First-principles data

Q: What does DFT-r2SCAN give for MnRh2As in Immm, orthorhombic?
A: The atomic volume is 14 Å³/atom.

Q: What does DFT-r2SCAN give for Ca4RhPd2 in R-3m, rhombohedral?
A: The R at λ = 450 nm is 53 %, the R at λ = 550 nm is 65 %, the R at λ = 633 nm is 64 % and the R at λ = 650 nm is 65 %.

Task: estimate the DFT-r2SCAN result for RbKNaF4 in Cmc2_1, orthorhombic.
Answer: atomic volume 18 Å³/atom

Task: estimate the DFT-HSE06 result for Ga4Se3S2 in C2/m, monoclinic.
Answer: mean density of states in a window of roughly ±0.4 eV centred on EF 0.169 states/eV per atom

Q: What does r2SCAN+rVV10 give for La3Se2S in Immm, orthorhombic?
A: The atomic volume is 27 Å³/atom.

Q: What does DFT-r2SCAN give for Mn4CoGa3 in Im-3m, cubic?
A: The heat of formation is -0.2 eV atom⁻¹.

Q: What does r2SCAN+U+rVV10 give for Cs2CrCl5 in P4/mmm, tetragonal?
A: The zz component of the Cs electric-field-gradient tensor in its principal axis system is 5.88 ×10²¹ V/m², the Cs quadrupolar asymmetry parameter ηQ is 0.39, the abs(CQ) for Cs is 0.487 MHz, the highest ν_NQR(Cs) is 0.103 MHz, the zz component of the Cr electric-field-gradient tensor in its principal axis system is 7.18 ×10²¹ V/m² and the Cr quadrupolar asymmetry parameter ηQ is 0.00.

Q: What does DFT-r2SCAN give for Cd4Hg2STe5 in P3m1, trigonal (under biaxial strain of +1% in the (0001) plane)?
A: The atomic volume is 34 Å³/atom.

Q: What does r2SCAN+rVV10 give for C17H13ClFNO3 in P-1, triclinic?
A: The avg. Bader charge (C) is 0.28 e, the avg. Bader charge (O) is -1.18 e, the avg. Bader charge (N) is -1.31 e, the avg. Bader charge (Cl) is -0.22 e and the avg. Bader charge (F) is -0.69 e.

Task: estimate the DFT-r2SCAN result for a small electron polaron in Si2(CN2)N2 in Aea2, orthorhombic.
Answer: self-trapping energy EST 1.38 eV, depth of the level below the bottom of the conduction band 3.49 eV, strain energy of the distorted lattice 2.11 eV and hopping barrier 1.04 eV

Q: What does r2SCAN+rVV10 give for the WS2(0001)/CuInS2(101) interface?
A: The work of separation is 0.227 J m-2, the minimum atom–atom distance between film and substrate is 3.25 Å and the interface dipole is -0.0540 eV.

Q: What does r2SCAN+U give for NiAuF6 in C2/c, monoclinic?
A: The electron effective mass m* is 2.10 m₀.

Q: What does r2SCAN+rVV10 give for the Ca(111)/Ba3Nb2O8(0001) interface?
A: The minimum atom–atom distance between film and substrate is 2.34 Å.

Task: estimate the DFT-r2SCAN result for Fe3PtAs4 in Pm, monoclinic.
Answer: PDOS(EF) of iron 3d orbitals per eV per atom of Fe 0.72, PDOS(EF) of platinum 5d orbitals per eV per atom of Pt 0.19, PDOS(EF) of arsenic 4s orbitals per eV per atom of As 0.039 and PDOS(EF) of arsenic 4p orbitals per eV per atom of As 0.20

Q: What does r2SCAN with HSE06 band edges give for a native nickel interstitial in Ca4NiO6 in R-3c, rhombohedral (remark: further charges may be stable)?
A: The charge-state transition level (3+/2+) referenced to the VBM is 0.38 eV, the charge-state transition level (3+/2+) under the CBM is 2.66 eV, the charge-state transition level (2+/+) referenced to the VBM is 1.55 eV, the charge-state transition level (2+/+) under the CBM is 1.49 eV and the charge-state transition level (+/0) referenced to the VBM is 2.47 eV.

Task: estimate the DFT-PBEsol result for CoGe2Al6 in P-62m, hexagonal.
Answer: lowest Γ-point phonon frequency excluding acoustic modes (imaginary reported as negative) 88.78 cm-1, phonon-limited basal-plane resistivity at room temperature 21.64 μΩ cm, phonon-limited resistivity along the c axis at room temperature 7.286 μΩ cm, electron-phonon mass enhancement parameter λ 0.295 and conduction-electron mean free path at room temperature 14.62 nm

Task: estimate the DFT-r2SCAN result for a (001)-oriented surface of Mn3Pd5 in Cmmm, orthorhombic (Mn2Pd2 termination above MnPd3 and, on the other side, MnPd3 termination above Mn2Pd2).
Answer: mean surface excess energy per unit area 1.69 J m-2 and tensile surface stress averaged over both faces and all in-plane directions 1.5 N/m

Task: estimate the r2SCAN+rVV10 result for the Zr3AlN(010)/TiGe2(010) interface.
Answer: work of separation 3.54 J m-2, minimum atom–atom distance between film and substrate 2.59 Å and work function difference (Zr3AlN minus TiGe2) -0.56 eV

Task: estimate the r2SCAN+rVV10 result for BaAgAs2 in Cmcm.
Answer: PDOS(EF) of barium 5d orbitals per eV per atom of Ba 0.16, PDOS(EF) of silver 4d orbitals per eV per atom of Ag 0.10, PDOS(EF) of arsenic 4s orbitals per eV per atom of As 0.031 and PDOS(EF) of arsenic 4p orbitals per eV per atom of As 0.45

Task: estimate the r2SCAN+rVV10 result for CaAg2SnSe4 in I222, orthorhombic.
Answer: second-order elastic constant C11 86.6 GPa, second-order elastic constant C12 22.8 GPa, second-order elastic constant C13 33.3 GPa, second-order elastic constant C22 58.5 GPa, second-order elastic constant C23 23.5 GPa and second-order elastic constant C33 32.2 GPa

Q: What does MVS give for ordered Zn0.2Hg0.8S0.4Se0.6 in I-4m2, tetragonal?
A: The calculated direct band gap is 0.785 eV.

Q: What does r2SCAN+rVV10 give for C7H9CuIN in C2/c, monoclinic?
A: The atomic volume is 11 Å³/atom.

Q: What does HSE06+SOC give for free holes in ordered SrZr0.25Ti0.75O3 in Pmmm, orthorhombic?
A: The (S²σ/τ)_max at room temperature is 24 ×10¹⁰ W/(m K² s), the (S²σ/τ)_max at T = 600 K is 45 ×10¹⁰ W/(m K² s) and the (S²σ/τ)_max at T = 900 K is 60 ×10¹⁰ W/(m K² s).

Task: estimate the DFT-HSE06 result for MnMoFe2As4 in Pm, monoclinic.
Answer: atomic volume 16 Å³/atom